DFT results

Q: What does DFT (r2SCAN) give for the V-Mn-Al compound V6MnAl in Pm-3?
A: The Curie temperature is 459 K, the mean field temperature is 615 K and the magnon bandwidth is 344 meV.

Q: What does DFT (r2SCAN) give for chromium zirconium tantalum oxide (Cr2ZrTaO8) in Cmmm?
A: The Curie temperature is 291 K, the mean field temperature is 440 K, the Curie Weiss temperature is 440 K and the magnon bandwidth is 159 meV.

Task: estimate the DFT (r2SCAN) result for Sr2MgSbO6 in Fm-3m.
Answer: Curie temperature 119 K, mean field temperature 180 K, Curie Weiss temperature 180 K and magnon bandwidth 808 meV

Q: What does r²SCAN+U give for manganese chromium titanium oxide (Mn3Cr3Ti2O16) in P1?
A: The Curie temperature is 61 K, the mean field temperature is 184 K, the Curie Weiss temperature is 160 K and the magnon bandwidth is 68 meV.